DFT results

PET-MAD-S 1.6 (machine-learned potential) run on B2NP (R3m, No. 160) finished: cell volume V (hexagonal axes, Z = 3) = 105.9 Å³
SOGGA11 run on Ru2GeSb (Pmc21, No. 26) finished: volume of the conventional unit cell = 135.7 Å³, number of formula units Z = 2
PET-MAD-S 1.6 (machine-learned potential) run on HfMo3N4 (C2/m) finished: cell volume (Z = 2) = 167.9 Å³
DFT (LDA) run on Ir5Ru (P4/mmm, No. 123) finished: cell volume V (6 atoms) = 81.83 Å³
AM05 run on Pt3N (P6322, No. 182) finished: unit cell volume (8 atoms) = 106.7 Å³
MS2 run on L10 TaIr finished: unit cell volume (Z = 1) = 31.09 Å³
DFT-r2SCAN run on RbTlTa2O6 (Imma, No. 74) finished: unit cell volume = 608.8 Å³, number of atoms in the cell = 40
PBE+U run on NaAuO2 (C2/m) finished: volume of the conventional unit cell (8 atoms) = 113.1 Å³
PBEsol+D3(BJ) run on Sr3ZnGe3Si2 (P-62m, No. 189) finished: unit cell volume (Z = 1) = 194.9 Å³
SevenNet-l3i5+D3(BJ) (machine-learned potential) run on AgNaHI (P4mm, No. 99) finished: unit cell volume (4 atoms) = 93.95 Å³
WC run on zinc-blende SiGe (F-43m) finished: unit cell volume = 170.1 Å³, number of formula units Z = 4
PET-MAD-S 1.6+D3(BJ) (machine-learned potential) run on MgZn4Se2Te3 (R3m, No. 160) finished: unit cell volume (hexagonal axes) = 794.2 Å³, number of formula units Z = 3, volume per atom = 26.47 Å³
DFT-HSE06 run on Ti4NiPt (P4/mmm) finished: unit cell volume (Z = 1) = 90.66 Å³
PBEsol+U run on GdCuO3 (R-3c) finished: unit cell volume (hexagonal axes, Z = 6) = 322.3 Å³
rVV10 run on NbPtSe2Te2 (P-3m1, No. 164) finished: cell volume V (Z = 1) = 150.6 Å³, volume per atom = 25.10 Å³
DFT-r2SCAN run on Fe2Ga3Si (Fd-3m) finished: unit cell volume (96 atoms) = 1260 Å³, volume per atom = 13.13 Å³
DFT-PBEsol run on hafnium carbide (P63mc, No. 186) finished: unit-cell volume (12 atoms) = 185.2 Å³, volume per atom = 15.44 Å³
rMS-RPBEl run on EuFeCoP2 (I-4m2, No. 119) finished: volume of the unit cell (Z = 2) = 151.8 Å³, volume per atom = 15.18 Å³
DFT-PBE run on GdOsB2 (Pnma, No. 62) finished: cell volume (Z = 4) = 203.2 Å³
DFT (LDA) run on Sn3PtS8 (C2/m) finished: volume of the unit cell (Z = 2) = 493.5 Å³
DFT-r2SCAN run on Cu2SeS (Pna21) finished: cell volume (16 atoms) = 297.8 Å³
DFT-HSE06 run on Ba2Zn2Se3S (C2/m, No. 12) finished: cell volume V = 1110 Å³, number of atoms in the cell = 32, volume per atom = 34.70 Å³
DFT-r2SCAN run on LiPd2ScTe2 (P-4m2, No. 115) finished: cell volume = 127.0 Å³, number of formula units Z = 1
PET-OMAD-S+D3(BJ) (machine-learned potential) run on ScBAl2N4 (P-42m, No. 111) finished: unit-cell volume (Z = 1) = 79.14 Å³